{"compound": "GaAlN2", "space_group": "P3m1", "method": "DFT-PBEsol", "lowest q = 0 optical phonon frequency ν_opt (minus sign if imaginary) [cm^-1]": 116.1, "average κL at 300 K [W/mK]": 137.5, "phonon thermal conductivity perpendicular to the c-axis at 300 K [W/mK]": 165.9, "lattice thermal conductivity parallel to c (300 K) [W/mK]": 80.53, "average lattice thermal conductivity of the isotopically pure crystal at 300 K [W/mK]": 147.1}
{"compound": "MnCoIrSi", "space_group": "I-4m2", "method": "DFT (r2SCAN)", "average volume per atom [A^3/atom]": 12.5}
{"compound": "PbCaHf2O6 (lead calcium hafnium oxide)", "space_group": "P4/mmm, No. 123", "method": "DFT (r2SCAN)", "remark": "doubtful: it includes the strain energy of another functional's geometry", "formation energy from the elements [eV per atom]": -3.22}
{"compound": "SnSSe", "space_group": "Pm, No. 6", "system": "nanosheet, 2 ML", "method": "DFT (LDA)", "energy of cleavage [J/m^2]": 0.20}
{"compound": "Rb3Cu3As2 (rubidium copper arsenide)", "space_group": "R-3m, No. 166", "method": "r2SCAN+rVV10", "strongest Raman mode frequency [cm^-1]": 202, "scattering efficiency S of the strongest band at Raman shifts above 50 cm⁻¹ [10⁻⁹ per cm and steradian]": 837.8, "differential Raman cross-section per unit volume summed over all non-LO lines above 50 cm⁻¹ [10⁻⁹ per cm and steradian]": 1079.0, "contribution of the strongest Raman mode to the total peak area above 50 cm⁻¹ (without longitudinal optical modes) [%]": 78, "maximum zone-center phonon frequency without the nonanalytic correction [cm^-1]": 291}
{"compound": "NaInSe2", "space_group": "R-3m", "system": "+2.4% biaxial strain in the (0001) plane", "method": "DFT-PBEsol", "G_Hill [GPa]": 22.50, "Hill-averaged Young's modulus [GPa]": 55.95, "stiffness matrix element C11 [GPa]": 74.81, "stiffness matrix element C12 [GPa]": 25.98, "stiffness matrix element C13 [GPa]": 19.81}
{"compound": "FeW2O6 (iron tungsten oxide)", "space_group": "P4_2/mnm, No. 136", "method": "hybrid DFT (HSE06)", "computed band gap Eg [eV]": 1.09}
{"compound": "LuPdAu", "space_group": "I4mm", "method": "DFT (r2SCAN)", "ρ [g/cc]": 13.94, "E_hull (compound itself excluded from the hull) [meV/atom]": 40, "cohesive energy (E_coh) [eV per atom]": 4.85, "DOS at the Fermi level [per eV per atom]": 0.47}